Calculated properties

Compound  Symmetry  System  Functional  Remark  Result
tetragonal ZnGeAs2(110)/cubic Ge(110) interface  -  -  HSE06  not checked against measurements  valence band offset (ZnGeAs2 relative to Ge) -0.48 eV; conduction band offset (ZnGeAs2 relative to Ge) -0.15 eV
Cs6OCl4  R-3c  n-type carriers  HSE06+SOC  -  Seebeck coefficient at 600 K and a carrier concentration of 1e+18 cm⁻³ -469 μV/K; Seebeck coefficient at 600 K and a carrier concentration of 1e+19 cm⁻³ -274 μV/K; Seebeck coefficient at 600 K and a carrier concentration of 1e+20 cm⁻³ -107 μV/K